Computed values

monoclinic C$_{12}$H$_{8}$N$_{4}$Nd$_{2}$O$_{14}$ (C2/c) by r2SCAN+rVV10 => mean Bader charge (Nd) 2.37 e, mean Bader charge (C) 1.22 e, mean Bader charge (O) -1.28 e, mean Bader charge (N) -1.32 e, mean Bader charge (H) 0.49 e
orthorhombic KGaSb$_{4}$ (Pnma) by r2SCAN+rVV10 => mean Bader charge (K) 0.78 e, mean Bader charge (Ga) 0.29 e, mean Bader charge (Sb) -0.27 e